Simulation summary

crystal, symmetry, system, theory, remark, result
CoGeON, "P4/mmm, No. 123", -, r2SCAN + SOC, -, MAE/V -6.80 MJ/m³; MAE -1.7 meV per magnetic atom
stannite Cu2HgSnSe4, "I-42m, No. 121", mobile electrons, r2SCAN + SOC, "The undoped crystal's own electrons and holes change the coefficient by 10 μV/K or more up to 10¹⁸ per cm³ at 300 K, up to 10¹⁹ at 600 K and up to 10²⁰ at 900 K, and the second set's often at heavier doping and lower temperature too. Those values hang on the gap, and on giving electrons and holes the same relaxation time. r2SCAN can close a real gap", absolute Seebeck coefficient S(T = 600 K) at doping level N = 1e+18 cm⁻³ -78 μV/K; absolute Seebeck coefficient S(T = 600 K) at doping level N = 1e+19 cm⁻³ -105 μV/K; absolute Seebeck coefficient S(T = 600 K) at doping level N = 1e+20 cm⁻³ -104 μV/K
Sr3CdBr8, "C222, No. 21", -, r2SCAN+rVV10, -, "effective mass of holes in the a direction 1.9 m₀; c-axis hole mass m_h,c 2.8 m₀"
YScNiCu, "Amm2, No. 38", -, DFT-r2SCAN, -, NN Ni–Cu separation 2.56 Å; NN Sc–Cu separation 2.69 Å; NN Y–Ni separation 2.76 Å
Li2AgVO4(230), "Pmn21, No. 31", -, DFT-r2SCAN, -, γ_surf 0.50 J m-2
Ta2CuB2, "Pmmn, No. 59", -, DFT-r2SCAN, -, ΔH_f -0.67 eV per atom
YIn2GaO6, "P-6m2, No. 187", -, DFT-r2SCAN, without LO-TO splitting, highest optical phonon frequency at Γ 690 cm^-1
CaHf3B8, "P6/mmm, No. 191", spin-orbit: if heavy, "the Boltzmann equation for a metal (on r2SCAN's electron-phonon coupling, with PBEsol's spin-orbit correction)", -, "phonon contribution to the electrical resistivity at room temperature 12.50 μΩ·cm; ρ_ph(300 K) along the best-conducting direction (r2SCAN, SOC-corrected where applicable) 10.30 μΩ·cm; r2SCAN electrical resistivity anisotropy ratio (max/min, including any SOC correction) 2.11; electron MFP at room temperature (r²SCAN, incl. SOC correction if any) 19.0 nm; Drude relaxation time at room temperature (r2SCAN, with any spin-orbit correction) 24.5 fs; ρ(300 K) for 8 nm × 8 nm wire (r2SCAN, SOC-corrected where applicable) 27.5 μΩ·cm"
antiperovskite Sr3SnO, -, +1.2% isotropic strain within the (001) plane, DFT-HSE06, -, E_strained − E_unstrained 2.704 meV per atom
La4Ni2In3, "P2/m, No. 10", -, DFT-r2SCAN, -, average volume per atom 26.5 Å3/atom
C32H34B2N4O4, "P-1, No. 2", -, r2SCAN+rVV10, -, m_e* along [110] 0.82 m₀
Mg3IrAl3Si2, P-62m, -, DFT-r2SCAN, -, size of the Al NMR quadrupolar coupling C_Q 4.81 MHz; highest NQR transition frequency for Al 1.40 MHz